HSE06+D3 gives tetragonal Br6TeTl2 (space group P4/mnc) (remark: D3 may have made this false) a conventional cell volume (18 atoms) of 581.9 Å³.
PBEsol gives tetragonal CaIn (space group I4/mmm) a conventional cell volume of 436.9 Å³, a number of atoms in the cell of 16 and a volume per atom of 27.30 Å³.
PBEsol predicts that hexagonal MoP2 (space group P-6m2) has a conventional cell volume (Z = 1) of 47.90 Å³ and a volume per atom of 15.97 Å³.
HSEsol gives cubic PtSiTi (space group F-43m) a conventional cell volume (Z = 4) of 196.4 Å³ and a volume per atom of 16.37 Å³.
r2SCAN predicts that tetragonal HfRu2Y (space group P4/mmm) has a conventional cell volume (4 atoms) of 72.44 Å³.
EAM (force field) predicts that tetragonal Co4NiPd2Pt3 (space group P4/mmm) has a conventional cell volume of 129.1 Å³ and a number of atoms in the cell of 10.
LDA predicts that tetragonal BiIn2Sb (space group P-4m2) has a conventional cell volume (Z = 1) of 139.2 Å³.
SevenNet-l3i5 (machine-learned potential) predicts that tetragonal BiCaCu (space group P4/nmm) has a conventional cell volume (Z = 2) of 152.4 Å³.
SCAN predicts that Cd2SeS (space group P-4m2) has a conventional cell volume of 107.5 Å³ and a number of formula units Z of 1.
r2SCAN predicts that Au6CdAg (space group Cmmm) has a conventional cell volume of 283.7 Å³ and a number of formula units Z of 2.
r2SCAN predicts that NaNiF3 (space group Pnma) has a conventional cell volume (20 atoms) of 224.2 Å³ and a volume per atom of 11.21 Å³.
PBEsol gives trigonal AgAsClIn (space group P3m1) a conventional cell volume of 109.3 Å³ and a number of atoms in the cell of 4.